| compound | space group | theory | constant-volume heat capacity at 50 K [J/(mol K)] | constant-volume heat capacity at 100 K [J/(mol K)] | constant-volume heat capacity at 200 K [J/(mol K)] | constant-volume heat capacity at 298 K [J/(mol K)] | constant-volume heat capacity at 600 K [J/(mol K)] | constant-volume heat capacity at 1000 K [J/(mol K)] |
|---|---|---|---|---|---|---|---|---|
| Mg2Ga2Te2S3 | P-3m1 | r2SCAN+rVV10 | 61.2 | 132.3 | 189.9 | 207.0 | 219.6 | 223.2 |
| SnP2O6 | Cc | r²SCAN | 36.9 | 70.2 | 116.1 | 145.8 | 191.7 | 210.6 |